DFT results

HgS [Cmc21] was studied in DFT (PBE), where its volume of the unit cell (Z = 4) equals 216.2 Å³.